DFT results

TiVGe2Si2 in F222 by DFT-PBEsol -> unit-cell volume 334.8 Å³, number of formula units Z 4
MgZr2N3 in Immm by DFT (r2SCAN) -> unit-cell volume (12 atoms) 139.1 Å³